{"compound": "NpSbS", "space_group": "P4/nmm", "method": "r2SCAN", "volume of the conventional unit cell [Å³]": 148.6, "number of formula units Z": 2}
{"compound": "Ti-Ta compound TiTa", "space_group": "P4/mmm", "method": "MACE-MPA-0 (machine-learned potential)", "volume of the conventional unit cell (2 atoms) [Å³]": 35.56}